When Au1 Fe5 Pt4 in P4/m is calculated with r²SCAN, the net magnetic moment is 17.45 μB per formula unit. We ran HSE on Ba1 Mg2 P2 in Pnma and found that its net magnetic moment is 0.00 μB per formula unit. We ran optB88-vdW+SOC on Co1 Fe1 In1 V1 in F-43m (remark: not the ground state) and found that its net magnetic moment is 1.04 μB per formula unit. We ran r2SCAN+U on Cr1 Ge1 Mo1 O6 in P4₂nm and found that its net magnetic moment is 0.00 μB per formula unit. We ran r2SCAN+U on Cr1 O3 V1 in P2/c and found that its net magnetic moment is 0.00 μB per formula unit. When O7 V2 W1 in Imm2 is calculated with r2SCAN+U+rVV10, the net magnetic moment is 0.00 μB per formula unit. We ran r²SCAN on O3 Sr1 Te1 in P2₁/c and found that its net magnetic moment is 0.00 μB per formula unit. We ran PBE0 on NaLiCa2Lu2Si2O8F4 in Fdd2 and found that its net magnetic moment is 0.00 μB per formula unit.